DFT results

Q: What does DFT-r2SCAN give for LaIr4In6 (space group I-42m)?
A: The plasma frequency ωp is 2.38 eV, the rms Fermi velocity ⟨v_F²⟩^(1/2) is 2.84 ×10⁵ m/s, the λ × ρ0 is 26.4 ×10⁻¹⁶ Ω m², the smallest intraband plasma frequency is 2.05 eV, the ħω_p (max) is 2.53 eV and the resistivity scaling figure of merit ρλ for the best axis is 23.3 ×10⁻¹⁶ Ω m².

Task: estimate the HLE17 result for rhombohedral S (space group R-3) (remark: doubtful).
Answer: hole effective mass (harmonic mean over directions) 4.072 m_e

Task: estimate the r2SCAN+rVV10 result for a neutral gallium monovacancy in tetragonal ordered AgGa0.5Al0.5Te2 (space group I-4, no. 82) (Ga-rich limit).
Answer: defect formation enthalpy ΔHf 2.79 eV

Q: What does r2SCAN+rVV10 give for HfZrS6 (space group Pm) (at 600 K)?
A: The phononic part of the thermal conductivity for heat flow along the crystallographic a axis is 4.7 W/(m K), the κph ∥ b is 10 W/(m K) and the κ_lat (c axis) is 0.89 W/(m K).

Task: estimate the HSE06 + SOC result for p-type carriers in tetragonal BCu2InSe4 (space group I-4, no. 82).
Answer: thermopower at 600 K for a doping level of 1e+18 cm⁻³ 658 μV/K, thermopower at 600 K for a doping level of 1e+19 cm⁻³ 461 μV/K, thermopower at 600 K for a doping level of 1e+20 cm⁻³ 273 μV/K and thermopower at 600 K for a doping level of 1e+21 cm⁻³ 130 μV/K

Task: estimate the r2SCAN+rVV10 result for Ba2ZnSi2S7 (space group C2/c).
Answer: C44 19.0 GPa, C55 20.7 GPa, C66 13.0 GPa, C15 -4.4 GPa, C25 1.9 GPa and C35 -6.4 GPa

Q: What does r2SCAN with HSE06 band edges give for a hydrogen interstitial in orthorhombic yttrium tungsten oxide Y2WO6 (space group P212121, no. 19)?
A: The number of unpaired electrons per defect of charge +1 is 0.00, the number of unpaired electrons per defect of charge 0 is 1 and the number of unpaired electrons per defect of charge -1 is 0.00.

Task: estimate the DFT-r2SCAN result for orthorhombic Zr-Nb-Mo compound ZrNb2Mo2 (space group Cmcm, no. 63).
Answer: plasma frequency ωp 6.07 eV, rms Fermi velocity ⟨v_F²⟩^(1/2) 4.93 ×10⁵ m/s, λ × ρ0 7.16 ×10⁻¹⁶ Ω m², smallest intraband plasma frequency 5.16 eV, ħω_p (max) 6.88 eV and resistivity scaling figure of merit ρλ for the best axis 5.49 ×10⁻¹⁶ Ω m²

Q: What does DFT-r2SCAN give for cubic W-Cr-Ir compound WCr4Ir (space group F-43m, no. 216)?
A: The Bader volume averaged over W sites is 15.6 Å3, the Bader volume averaged over Cr sites is 10.1 Å3 and the Bader volume averaged over Ir sites is 18.9 Å3.

Task: estimate the r2SCAN+rVV10 result for orthorhombic La2S2Te (space group Immm, no. 71) (temp. 300 K).
Answer: phononic part of the thermal conductivity for heat flow along the crystallographic a axis 4.2 W/(m K), κph ∥ b 3.4 W/(m K) and κ_lat (c axis) 2.0 W/(m K)

Q: What does r2SCAN+D4 give for cubic sodium gallium hydride NaGaH4 (space group F-43m, no. 216) (remark: doubtful)?
A: The me* is 0.48 m_e.

Q: What does r2SCAN+SOC give for a tetragonal Pt-Zn-Al compound Pt4ZnAl3(100) slab (space group I4/mmm, no. 139) (8.0 Å slab) (remark: doubtful: it includes the strain energy of another functional's geometry)?
A: The γ_surf is 1.53 J m-2.